{"compound": "Zr6C3O2", "space_group": "C2/m", "method": "DFT (r2SCAN)", "real permittivity ε′ at 633 nm": -4.2, "imaginary relative permittivity (2nk) at 633 nm": 14}
{"compound": "TbIr4B4", "space_group": "P42/n", "method": "DFT (r2SCAN)", "real permittivity ε′ at 633 nm": 12, "imaginary relative permittivity (2nk) at 633 nm": 18}
{"compound": "antiperovskite Mn3RhN", "space_group": "Pm-3m", "method": "DFT (r2SCAN)", "real permittivity ε′ at 633 nm": 1.6, "imaginary relative permittivity (2nk) at 633 nm": 20}
{"compound": "MgTa4Ir5", "space_group": "P4/mmm", "method": "DFT (r2SCAN)", "real permittivity ε′ at 633 nm": 9.3, "imaginary relative permittivity (2nk) at 633 nm": 18}
{"compound": "Ca2CuGa2", "space_group": "C2/m", "method": "DFT (r2SCAN)", "real permittivity ε′ at 633 nm": -7.3, "imaginary relative permittivity (2nk) at 633 nm": 16}
{"compound": "CaPdGa2", "space_group": "Cmcm", "method": "DFT (r2SCAN)", "real permittivity ε′ at 633 nm": -4.9, "imaginary relative permittivity (2nk) at 633 nm": 15}
{"compound": "Y2Ni3Ge", "space_group": "P63/mmc", "method": "DFT (r2SCAN)", "real permittivity ε′ at 633 nm": 0.97, "imaginary relative permittivity (2nk) at 633 nm": 23}
{"compound": "La8PtSe4S3", "space_group": "R-3m", "method": "r2SCAN+rVV10", "real permittivity ε′ at 633 nm": -1.9, "imaginary relative permittivity (2nk) at 633 nm": 3.9}
{"compound": "ScCu5Zn7", "space_group": "Imm2", "method": "DFT (r2SCAN)", "real permittivity ε′ at 633 nm": -16, "imaginary relative permittivity (2nk) at 633 nm": 13}
{"compound": "CaPdSi", "space_group": "Pnma", "method": "DFT (r2SCAN)", "real permittivity ε′ at 633 nm": -4.1, "imaginary relative permittivity (2nk) at 633 nm": 7.7}
{"compound": "SrRhIrSn2", "space_group": "P4/nmm", "method": "DFT (r2SCAN)", "real permittivity ε′ at 633 nm": -5.9, "imaginary relative permittivity (2nk) at 633 nm": 13}
{"compound": "Hf3Zr2Al", "space_group": "Cmmm", "method": "DFT (r2SCAN)", "real permittivity ε′ at 633 nm": -4.6, "imaginary relative permittivity (2nk) at 633 nm": 20}
{"compound": "LaSc3Ag2", "space_group": "P4/mmm", "method": "DFT (r2SCAN)", "real permittivity ε′ at 633 nm": -5.3, "imaginary relative permittivity (2nk) at 633 nm": 16}
{"compound": "Mg2ZrZn9", "space_group": "R-3m", "method": "DFT (r2SCAN)", "real permittivity ε′ at 633 nm": 2.9, "imaginary relative permittivity (2nk) at 633 nm": 28}
{"compound": "La4NTeSe2", "space_group": "Cmcm", "method": "r2SCAN+rVV10", "real permittivity ε′ at 633 nm": 1.7, "imaginary relative permittivity (2nk) at 633 nm": 3.9}
{"compound": "ZrPdAuAl", "space_group": "P63mc", "method": "DFT (r2SCAN)", "real permittivity ε′ at 633 nm": 13, "imaginary relative permittivity (2nk) at 633 nm": 13}
{"compound": "Sc3Ir4P4", "space_group": "Immm", "method": "DFT (r2SCAN)", "real permittivity ε′ at 633 nm": 8.8, "imaginary relative permittivity (2nk) at 633 nm": 13}
{"compound": "CaPd4SnP2", "space_group": "P4/mmm", "method": "DFT (r2SCAN)", "real permittivity ε′ at 633 nm": -6.4, "imaginary relative permittivity (2nk) at 633 nm": 12}
{"compound": "VMoN2", "space_group": "P63/mmc", "method": "DFT (r2SCAN)", "real permittivity ε′ at 633 nm": 1.5, "imaginary relative permittivity (2nk) at 633 nm": 16}
{"compound": "zinc-blende CoN", "method": "DFT (r2SCAN)", "real permittivity ε′ at 633 nm": -14, "imaginary relative permittivity (2nk) at 633 nm": 26}
{"compound": "Heusler Cu2HfAl", "space_group": "Fm-3m", "method": "DFT (r2SCAN)", "real permittivity ε′ at 633 nm": -1.4, "imaginary relative permittivity (2nk) at 633 nm": 19}
{"compound": "Hf4GaC2Se", "space_group": "P-6m2", "method": "DFT (r2SCAN)", "real permittivity ε′ at 633 nm": 1.8, "imaginary relative permittivity (2nk) at 633 nm": 18}
{"compound": "Y2Ir2Zn15", "space_group": "R-3m", "method": "DFT (r2SCAN)", "real permittivity ε′ at 633 nm": -10, "imaginary relative permittivity (2nk) at 633 nm": 18}
{"compound": "Sc2CoZn", "space_group": "Cmcm", "method": "DFT (r2SCAN)", "real permittivity ε′ at 633 nm": 5.6, "imaginary relative permittivity (2nk) at 633 nm": 13}
{"compound": "Ti3PtC2", "space_group": "P63/mmc", "method": "DFT (r2SCAN)", "real permittivity ε′ at 633 nm": 2.0, "imaginary relative permittivity (2nk) at 633 nm": 25}
{"compound": "YNiGa5", "space_group": "P4/mmm", "method": "DFT (r2SCAN)", "real permittivity ε′ at 633 nm": 1.5, "imaginary relative permittivity (2nk) at 633 nm": 28}
{"compound": "La3Ag3Au2", "space_group": "P-62m", "method": "DFT (r2SCAN)", "real permittivity ε′ at 633 nm": -5.6, "imaginary relative permittivity (2nk) at 633 nm": 14}
{"compound": "Sr3In8Sn3", "space_group": "Immm", "method": "DFT (r2SCAN)", "real permittivity ε′ at 633 nm": -8.7, "imaginary relative permittivity (2nk) at 633 nm": 27}
{"compound": "CaY2Au2", "space_group": "P4/mbm", "method": "DFT (r2SCAN)", "real permittivity ε′ at 633 nm": -9.2, "imaginary relative permittivity (2nk) at 633 nm": 12}
{"compound": "LaRuRh2Ga4", "space_group": "R-3m", "method": "DFT (r2SCAN)", "real permittivity ε′ at 633 nm": 0.36, "imaginary relative permittivity (2nk) at 633 nm": 14}
{"compound": "Ca2Mg2In2N", "space_group": "I41/amd", "method": "DFT (r2SCAN)", "real permittivity ε′ at 633 nm": 1.3, "imaginary relative permittivity (2nk) at 633 nm": 29}
{"compound": "Ta2Pd3Pt4", "space_group": "C2/m", "method": "DFT (r2SCAN)", "real permittivity ε′ at 633 nm": 11, "imaginary relative permittivity (2nk) at 633 nm": 27}